tetragonal Ag1 Al1 Cd2 O4 (I-42m), point defect H_i; HSE; transition level above valence band (+1/0) 1.34 eV; transition level below conduction band (+1/0) 0.02 eV
tetragonal Co1 Fe1 Gd1 Si2 (I-4m2); r²SCAN; colour CIELAB (L*) 70; colour CIELAB (a*) 4; colour CIELAB (b*) 1; colour CIELAB (C*) 4
trigonal Ga2 Pt1 Rh2 (P-3m1); r²SCAN (remark: metallic, and in good metals electrons carry most of the heat); bulk over shear modulus 3.11; longitudinal sound speed 4.72 km/s; transverse sound speed 2.24 km/s; mean sound speed 2.52 km/s; Debye temperature 303 K; minimum lattice thermal conductivity 0.83 W/(m K)
C12H8AgF6N6P (P-1); r2SCAN+rVV10; field gradient Vzz (Ag) 18.0 ×10²¹ V/m²; field gradient's asymmetry (Ag) 0.95; field gradient Vzz (P) -0.31 ×10²¹ V/m²; field gradient's asymmetry (P) 0.09
Mg2ZnMoN4 (I-42m), (112) surface, ending in N over Mg2ZnMo, from the bulk band edges; r²SCAN; surface ionization energy 6.68 eV
triclinic CaB2O(OH)6·2H2O (P-1); r2SCAN+rVV10 shifted to the HSE06 gap; refractive index at long wavelengths 1.54; electronic permittivity 2.37; refractive index at 589 nm 1.55; birefringence at long wavelengths 0.024; birefringence at 589 nm 0.024; Abbe number 90; vs measured: refractive index = 1.544 (pentahydroborite, at 589 nm, greatest principal value)
tetragonal Dy1 Ir1 Si3 (I4mm), hole transport; HSE; highest power factor over relaxation time (300 K) 0.19 ×10¹⁰ W/(m K² s); highest power factor over relaxation time (600 K) 0.63 ×10¹⁰ W/(m K² s); highest power factor over relaxation time (900 K) 0.91 ×10¹⁰ W/(m K² s)
monoclinic Al1 Ga3 N4 (Pm), point defect N_i; r2SCAN with HSE06 band edges (remark: further charges may be stable); transition level above valence band (0/-1) 2.38 eV; transition level below conduction band (0/-1) 1.34 eV